- Ba2Pd2Ga [R-3m]: r2SCAN+rVV10 total spin moment 0.8 μB/formula unit
- orthorhombic CrMnAsF [Pmmn, No. 59]: r2SCAN+rVV10 (remark: the magnetic order is undecided) total magnetic moment 0.00 μB/formula unit
- Cs3Na2TiAs3 [C2/m]: GGA-PBE magnetic moment 0.00 μB/formula unit
- Heusler Co2ZrSn [Fm-3m, No. 225]: r2SCAN meta-GGA total spin moment 2.0 μB/formula unit
- hexagonal CoNi intermetallic [P-6m2, No. 187]: GGA-PBEsol net moment 2.36 μB/formula unit
- rhombohedral Sc2SbS [R-3m, No. 166]: r2SCAN+rVV10 net magnetic moment 0.00 μB per formula unit
- Zr5Al2C3 [R-3m]: r2SCAN meta-GGA magnetic moment per formula unit 0.00 μB
- rhombohedral mercury cobalt oxide HgCoO2 [R3m, No. 160]: GGA-PBEsol (remark: not the ground state) total magnetic moment 0.69 μB/formula unit
- trigonal Bi4GeTe7 [P-3m1, No. 164]: optB86b-vdW net magnetisation per formula unit 0.00 Bohr magnetons
- hexagonal FeCoIn intermetallic [P63/mmc, No. 194]: LDA (VWN) (remark: another spin order may be lower) total moment μ_tot 3.33 μB per formula unit
- NbCo6Al5 [Cmmm]: vdW-DF2 (remark: other calculations of this phase find no net moment) net moment 2.32 μB/formula unit
- rhombohedral V3Fe4Ga intermetallic [R-3m, No. 166]: r2SCAN meta-GGA total moment μ_tot 4.89 μB per formula unit
- rhombohedral antimony arsenide [R3m, No. 160]: r2SCAN+D4 magnetic moment 0.00 μB/formula unit
- orthorhombic Li2Ga2SiS6 [Fdd2, No. 43]: r2SCAN+rVV10 magnetic moment 0.00 μB per formula unit
- tetragonal RuCo8 intermetallic [I4/mmm, No. 139]: vdW-DF2 (remark: another spin order may be lower) total spin moment 12.78 μB per formula unit
- garnet-type Co3Al2Si3O12: r2SCAN+D3 (remark: D3 may have made this false; in its own antiferromagnetic order) total spin moment 0.00 μB/formula unit
- MgAs2O6 [C2/c]: GGA-PBEsol magnetic moment 0.00 μB/formula unit
- FeB-type YbCu: r2SCAN meta-GGA magnetic moment 0.00 μB per formula unit
- rock salt barium oxide [Fm-3m, No. 225]: r2SCANh net moment per formula unit 0.00 μB
- cubic holmium scandium nitride Ho3ScN4 [Pm-3m, No. 221]: GGA-PBEsol (remark: not the ground state) total magnetic moment 12.04 μB per formula unit
- rhombohedral ScMgHfNb2Al5 [R-3m, No. 166]: GGA-PBEsol magnetic moment per formula unit 0.00 μB
- Ag2BiIO6 [P-1]: r2SCAN+rVV10 magnetic moment per formula unit 0.00 μB
- orthorhombic Fe2CoNi2 intermetallic [Imm2, No. 44]: GGA-PBEsol (remark: another spin order may be lower) total moment μ_tot 8.24 μB per formula unit
- orthorhombic silver sulfide [P212121, No. 19]: r2SCANh total spin moment per formula unit 0.00 μB